Crystal, Symmetry, System, Theory, Surface energy per unit area [J/m2]
rhombohedral Ba2CuZn, "R3m, No. 160", "(11-20) face, film thickness 6.7 Å", GGA-PBEsol, 0.57
tetragonal BPd6Y2, "P4/mmm, No. 123", (001) face, r²SCAN, 1.47
SrMo4Re2Se8, P-1, (10-1) surface, r²SCAN, 0.44
orthorhombic PbS5Sn2, "Pnma, No. 62", (103) face, r²SCAN+rVV10, 0.37